Q: What does PBEsol give for cubic intermetallic TiLi2Al [Fm-3m, No. 225]?
A: The volume of the conventional unit cell (Z = 4) is 231.5 Å³.

Q: What does r²SCAN give for Sr3Ru4O16 [P-4]?
A: The volume of the conventional unit cell is 353.5 Å³ and the number of formula units Z is 1.

Task: estimate the TPSS result for triclinic As1 Bi1 Mg2 P2 [P1, No. 1].
Answer: volume of the conventional unit cell 145.2 Å³ and number of atoms in the cell 6

Q: What does PBEsol give for cubic ordered BaSrSi0.25Ge0.75 [P-43m, No. 215]?
A: The volume of the conventional unit cell (12 atoms) is 468.3 Å³.

Task: estimate the r²SCAN result for tetragonal Ca3LaFe4C4 (calcium lanthanum iron carbide) [I4mm, No. 107].
Answer: volume of the conventional unit cell 391.3 Å³, number of atoms in the cell 24 and volume per atom 16.30 Å³

Q: What does rigid-ion Morse (force field) give for TiSiO4 [Cc]?
A: The volume of the conventional unit cell is 1022 Å³ and the number of atoms in the cell is 48.

Task: estimate the PBEsol result for Ag21AlSn2 [Immm].
Answer: volume of the conventional unit cell (48 atoms) 817.1 Å³ and volume per atom 17.02 Å³

Task: estimate the r²SCAN result for Sm2Ti2O5S2 [I4/mmm].
Answer: volume of the conventional unit cell 336.8 Å³, number of atoms in the cell 22 and volume per atom 15.31 Å³

Q: What does PET-OMAD-S (machine-learned potential) give for trigonal ordered In0.5Ga0.5P0.25Sb0.75 [P3m1, No. 156]?
A: The volume of the conventional unit cell (8 atoms) is 234.2 Å³.

Q: What does LDA give for rhombohedral Ba2 Bi1 O6 Sb1 [R-3, No. 148]?
A: The volume of the conventional unit cell (hexagonal axes, 30 atoms) is 462.1 Å³.

Q: What does r2SCAN+U+rVV10 give for triclinic Cs6Fe3Br14 (cesium iron bromide) [P1, No. 1]?
A: The volume of the conventional unit cell is 895.6 Å³ and the number of atoms in the cell is 23.

Task: estimate the PBEsol result for tetragonal Br1 O4 P3 [P4/mmm, No. 123].
Answer: volume of the conventional unit cell (8 atoms) 96.30 Å³